DFT results

With RPBE, we obtain for MoRhP in Pnma (compare: mixture) a GGA-RPBE atomic volume of 13.95 Å3/atom and an energy of formation E_f at the RPBE level of -0.579 eV/atom.

Calculations on Sc4Ru2RhIn in R-3m with DFT-r2SCAN yield a rigidity modulus of 43.2 GPa, an E of 116 GPa, a Poisson coefficient of 0.35, a crystallographic density Dx of 7.05 g/cm3, a bulk modulus of elasticity of 128 GPa and a universal anisotropy index A^U of 0.35.

With r2SCAN+rVV10 with HSE06 band edges, we obtain for the point defect Al_Ge in Ba2GeS4 in Pnma (at the allowed chemical potentials that minimize its formation energy) (remark: The perfect crystal gains by a distortion that a defect or a carrier set off in another calculation, so it is probably unstable at 0 K, and these numbers are for the undistorted form) a defect formation energy at mid-gap of -0.14 eV.

Calculations on Y5Sn2Si2 in Cmce with DFT-r2SCAN yield a dip position in the reflection spectrum of 450 nm and a reflectance at the dip of 38 %.

Calculations on LuYO3 in C2 with r2SCAN shifted to the HSE06 gap yield a direct absorption onset at α = 1 μm⁻¹ of 5.62 eV, a calculated absorption threshold measured from the band-gap energy of 0.05 eV, a direct absorption onset at α = 10 μm⁻¹ of 6.53 eV, an α at 589 nm (direct transitions only) of 0.00 per μm and an ideal solar cell efficiency for a 0.5 μm thick absorber with direct absorption only of 0.0 %.

Calculations on ZrRuGe in Ima2 with DFT-r2SCAN yield a 44 component of the elastic stiffness tensor in Voigt notation of 99.8 GPa, a 55 component of the elastic stiffness tensor in Voigt notation of 111 GPa and a 66 component of the elastic stiffness tensor in Voigt notation of 114 GPa.

Calculations on Y8RhGe3Te4 in R-3m with r2SCAN+rVV10 yield a mean Bader atomic volume of yttrium of 16.5 Å^3, a mean Bader atomic volume of rhodium of 33.9 Å^3, a mean Bader atomic volume of germanium of 35.2 Å^3 and a mean Bader atomic volume of tellurium of 40.4 Å^3.

With DFT-r2SCAN, we obtain for BaZrV2O8 in C2/m a number of electrons in occupied 5p states per Ba atom of 6.0, a barium 5p band centre (filled states only, valence band top at zero) of -10.08 eV, a number of electrons in occupied 4d states per Zr atom of 1.7, a zirconium 4d band centre (filled states only, valence band top at zero) of -3.00 eV, a number of electrons in occupied 3d states per V atom of 2.9 and a vanadium 3d band centre (filled states only, valence band top at zero) of -2.83 eV.

Calculations on the neutral point defect V_As in CoAs2O6 in P-31m (As-rich chemical potentials) with r2SCAN+U yield a change in net magnetic moment of 1 Bohr magnetons.

With DFT-PBEsol, we obtain for a (0 0 1)-oriented YWN3 surface in Cmcm (12.0 Å slab) an E_vac − E_CBM of 4.9 eV.

With r2SCAN+rVV10, we obtain for a (1 1 1)-oriented BaSr3S4 surface in P4/mmm (terminated by a half-occupied layer of BaS over SrS) a surface energy γ of 0.6 J/m².

Calculations on a (1 0 0)-oriented orthorhombic LiInS2 surface (13.8 Å slab) with DFT-HSE06 yield a valence band maximum below the vacuum level of 6.6 eV.